DFT results

crystal	space group	method	V 3d PDOS per atom integrated over occupied states	band center ε_3d − E$_F$ of occupied V states [eV]
VBe12	I4/mmm	r2SCAN	3.8	-1.69